## triclinic SrAg$_2$GeSeS$_3$ (space group P1, no. 1)
HSE06 with spin–orbit coupling results
undoped Seebeck coefficient (600 K): -260 μV/K
undoped Seebeck coefficient (900 K): -160 μV/K

## tetragonal AgGaGeSe$_4$ (space group I$\bar{4}$, no. 82)
r²SCAN with spin–orbit coupling results
undoped Seebeck coefficient (900 K): -545 μV/K

## rhombohedral Cd$_4$TeS$_3$ (space group R3m, no. 160)
r²SCAN with spin–orbit coupling results
remark: The undoped crystal's own electrons and holes change the coefficient by 10 μV/K or more up to 10¹⁹ per cm³ at 300 K, up to 10¹⁹ at 600 K and up to 10²⁰ at 900 K, and the second set's often at heavier doping and lower temperature too. Those values, of which some even have their sign reversed, hang on the gap, and on giving electrons and holes the same relaxation time. r2SCAN usually makes a gap too narrow. HSE06 gives these bands a gap of 0.37 eV
undoped Seebeck coefficient (a, 600 K): 0 μV/K
undoped Seebeck coefficient (a, 900 K): -14 μV/K
undoped Seebeck coefficient (c, 300 K): -187 μV/K
undoped Seebeck coefficient (c, 600 K): -191 μV/K
undoped Seebeck coefficient (c, 900 K): -191 μV/K

## tetragonal Cu$_2$InAlSe$_4$ (space group I$\bar{4}$2m, no. 121)
r²SCAN with spin–orbit coupling results
remark: The undoped crystal's own electrons and holes change the coefficient by 10 μV/K or more up to 10¹⁹ per cm³ at 600 K and up to 10¹⁹ at 900 K, and the second set's often at heavier doping and lower temperature too. Those values, of which some even have their sign reversed, hang on the gap, and on giving electrons and holes the same relaxation time. r2SCAN usually makes a gap too narrow. HSE06 gives these bands a gap of 1.14 eV
undoped Seebeck coefficient (300 K): -518 μV/K
undoped Seebeck coefficient (600 K): -246 μV/K
undoped Seebeck coefficient (900 K): -160 μV/K

## Ti$_3$GaC$_2$ MAX phase
r²SCAN with spin–orbit coupling results
remark: The undoped crystal's own electrons and holes change the coefficient by 10 μV/K or more up to 10²¹ per cm³ at 300 K, up to 10²¹ at 600 K and up to 10²¹ at 900 K, and the second set's often at heavier doping and lower temperature too. Those values hang on the overlap, and on giving electrons and holes the same relaxation time. r2SCAN can close a real gap. HSE06 gives these bands no gap
undoped Seebeck coefficient (a, 300 K): 13 μV/K
undoped Seebeck coefficient (a, 600 K): 22 μV/K
undoped Seebeck coefficient (a, 900 K): 29 μV/K

## orthorhombic CuScHfSe$_4$ (space group Imma, no. 74)
HSE06 with spin–orbit coupling results
undoped Seebeck coefficient (a, 300 K): -44 μV/K
undoped Seebeck coefficient (a, 600 K): -45 μV/K
undoped Seebeck coefficient (a, 900 K): -43 μV/K
undoped Seebeck coefficient (b, 300 K): -289 μV/K
undoped Seebeck coefficient (b, 600 K): -134 μV/K
undoped Seebeck coefficient (b, 900 K): -81 μV/K

## monoclinic AgCdGaTe$_3$ (space group Cm, no. 8)
r²SCAN with spin–orbit coupling results
remark: The undoped crystal's own electrons and holes change the coefficient by 10 μV/K or more up to 10¹⁹ per cm³ at 600 K and up to 10¹⁹ at 900 K, and the second set's often at heavier doping and lower temperature too. Those values, of which some even have their sign reversed, hang on the gap, and on giving electrons and holes the same relaxation time. r2SCAN usually makes a gap too narrow. HSE06 gives these bands a gap of 0.61 eV
undoped Seebeck coefficient (best conducting, 300 K): -68 μV/K
undoped Seebeck coefficient (best conducting, 600 K): -43 μV/K
undoped Seebeck coefficient (best conducting, 900 K): -58 μV/K
undoped Seebeck coefficient (second, 300 K): -311 μV/K
undoped Seebeck coefficient (second, 600 K): -173 μV/K
undoped Seebeck coefficient (second, 900 K): -120 μV/K

## orthorhombic ZrPdGe (space group Pnma, no. 62)
HSE06 with spin–orbit coupling results
undoped Seebeck coefficient (300 K): -16 μV/K
undoped Seebeck coefficient (600 K): -18 μV/K
undoped Seebeck coefficient (900 K): -18 μV/K

## rhombohedral CdZnTe$_2$ (space group R3m, no. 160)
HSE06 with spin–orbit coupling results
undoped Seebeck coefficient (a, 900 K): -455 μV/K
undoped Seebeck coefficient (c, 900 K): -560 μV/K

## rhombohedral cadmium oxide (CdO) (space group R3m, no. 160)
r²SCAN with spin–orbit coupling results
remark: The undoped crystal's own electrons and holes change the coefficient by 10 μV/K or more up to 10¹⁹ per cm³ at 300 K, up to 10²⁰ at 600 K and up to 10²⁰ at 900 K, and the second set's often at heavier doping and lower temperature too. Those values, of which some even have their sign reversed, hang on the gap, and on giving electrons and holes the same relaxation time. r2SCAN usually makes a gap too narrow. HSE06 gives these bands a gap of 1.05 eV
undoped Seebeck coefficient (a, 300 K): -155 μV/K
undoped Seebeck coefficient (a, 600 K): -106 μV/K
undoped Seebeck coefficient (a, 900 K): -91 μV/K
undoped Seebeck coefficient (c, 900 K): -113 μV/K

## orthorhombic Th$_2$B$_2$C$_3$ (space group Pnnm, no. 58)
HSE06 with spin–orbit coupling results
undoped Seebeck coefficient (c, 300 K): -13 μV/K
undoped Seebeck coefficient (c, 600 K): -21 μV/K
undoped Seebeck coefficient (c, 900 K): -27 μV/K

## Ca2Pd2Ge (space group Fdd2)
r²SCAN with spin–orbit coupling results
remark: The undoped crystal's own electrons and holes change the coefficient by 10 μV/K or more up to 10²⁰ per cm³ at 300 K, up to 10²¹ at 600 K and up to 10²¹ at 900 K, and the second set's often at heavier doping and lower temperature too. Those values, of which some even have their sign reversed, hang on the overlap, and on giving electrons and holes the same relaxation time. HSE06 gives these bands no gap
undoped Seebeck coefficient (c, 300 K): -77 μV/K
undoped Seebeck coefficient (c, 600 K): -80 μV/K
undoped Seebeck coefficient (c, 900 K): -52 μV/K

## monoclinic ZnInGaTe$_2$Se$_2$ (space group C2, no. 5)
HSE06 with spin–orbit coupling results
undoped Seebeck coefficient (best conducting, 900 K): -168 μV/K
undoped Seebeck coefficient (second, 900 K): -548 μV/K
undoped Seebeck coefficient (third, 900 K): -778 μV/K

## cubic RhPSe (space group P2$_1$3, no. 198)
r²SCAN with spin–orbit coupling results
remark: The undoped crystal's own electrons and holes change the coefficient by 10 μV/K or more up to 10¹⁸ per cm³ at 900 K, and the second set's often at heavier doping and lower temperature too. Those values hang on the gap, and on giving electrons and holes the same relaxation time. r2SCAN usually makes a gap too narrow. HSE06 gives these bands a gap of 1.79 eV
undoped Seebeck coefficient (900 K): 385 μV/K

## cubic Dy$_3$InC (space group Pm$\bar{3}$m, no. 221)
r²SCAN with spin–orbit coupling results
remark: The undoped crystal's own electrons and holes change the coefficient by 10 μV/K or more up to 10²⁰ per cm³ at 300 K, up to 10²⁰ at 600 K and up to 10²¹ at 900 K, and the second set's often at heavier doping and lower temperature too. Those values, of which some even have their sign reversed, hang on the overlap, and on giving electrons and holes the same relaxation time. r2SCAN can close a real gap. In the DFT code and without spin-orbit coupling, HSE06 gives these bands no gap
undoped Seebeck coefficient (300 K): -45 μV/K
undoped Seebeck coefficient (600 K): -33 μV/K
undoped Seebeck coefficient (900 K): -25 μV/K

## tetragonal CaAl$_2$Te$_4$ (space group P4/nbm, no. 125)
r²SCAN with spin–orbit coupling results
undoped Seebeck coefficient (900 K): -417 μV/K